Simulation summary

| formula | symmetry | system | theory | remark | result |
|---|---|---|---|---|---|
| AgBeCl<sub>3</sub> (silver beryllium chloride) | P2<sub>1</sub>/c, no. 14 | - | r2SCAN+rVV10 | - | calculated least direct gap 3.68 eV |
| Ag4TeS5 | I4/m | (112) surface | r2SCAN | - | work function 5.3 eV |
| ordered Ta<sub>0.5</sub>Nb<sub>0.5</sub>As | Imm2, no. 44 | (001)-plane biaxial strain: -1.2% | r2SCAN | - | energy relative to the unstrained cell 5.263 meV/atom; mean in-plane stress, positive in tension -3.965 GPa |
| LaPt3Ge | P4mm | - | r2SCAN | - | interband ε2 (3 eV) 13; interband ε2 (5 eV) 7.6 |
| CS<sub>2</sub> | P4<sub>2</sub>/mnm, no. 136 | (001)-plane biaxial strain: +2.25% | LDA | - | electron effective mass 0.83 m_e |
| amorphous HfSiO4 | - | O vacancy | HSE06 | this method missed its lab check; a learned potential made the glass; only 6 of 12 sites gave a value | standard deviation over sites of the vertical level above valence band (charge +2 to +1) 0.17 eV |
| Nb4H3S8 | P-6m2 | - | r2SCAN+rVV10 | - | nearest neighbours (Nb–H) 1.92 Å; nearest neighbours (Nb–S) 2.48 Å |
| Hf<sub>2</sub>TaNbGe<sub>2</sub> (hafnium tantalum niobium germanide) | Immm, no. 71 | - | LDA | - | formation energy -0.7 eV/atom |
| cubic AsB | - | nearest-neighbor Be<sub>B</sub>–H<sub>i</sub> pair | HSE06 | - | transition level above valence band (0/-2) 1.50 eV; transition level below conduction band (0/-2) 0.33 eV |
| intermetallic Ti<sub>3</sub>Pt<sub>2</sub>Zn | Pmma, no. 51 | - | optB86b-vdW | - | density of states within about 0.4 eV of the Fermi level 0.966 states/eV per atom |
| intermetallic HfTa<sub>5</sub>Mn<sub>4</sub> | P4/mmm, no. 123 | - | r2SCAN | - | resistivity times mean free path along worst axis 24.5 ×10⁻¹⁶ Ω m² |
| Ti<sub>2</sub>PtP<sub>2</sub> (titanium platinum phosphide) | P6<sub>3</sub>/mmc, no. 194 | - | r2SCAN | - | states at the Fermi level per eV per atom of its element (Ti 3d) 0.78; states at the Fermi level per eV per atom of its element (Pt 5d) 0.086; states at the Fermi level per eV per atom of its element (P 3p) 0.040 |
| SmCoO3 | Pnma | - | r2SCAN+U | - | elastic constant (C11) 272 GPa; elastic constant (C12) 115 GPa; elastic constant (C13) 178 GPa; elastic constant (C22) 404 GPa; elastic constant (C23) 146 GPa; elastic constant (C33) 341 GPa |
| LaAuGe3 | Cmcm | - | r2SCAN | - | interband ε2 (0.5 eV) 77; interband ε2 (0.75 eV) 34; interband ε2 (1 eV) 27; interband ε2 (1.25 eV) 28; interband ε2 (1.5 eV) 31; interband ε2 (2 eV) 23 |
| Li2PbSnBr6 | R3 | - | r2SCAN+rVV10 | - | electron effective mass 1.50 m_e |
| ordered Sn<sub>0.5</sub>Ge<sub>0.25</sub>Si<sub>0.25</sub> | R-3m, no. 166 | (11-20)-plane biaxial strain: -1.2% | r2SCAN | - | lattice constant c 41.87 Å; density 5.083 g/cm³; mean distance to the nearest neighbour 2.586 Å; shortest distance from Sn to its first shell of neighbours 2.596 Å; longest distance from Sn to its first shell of neighbours 2.725 Å; strain normal to the (11-20) plane 0.908 % |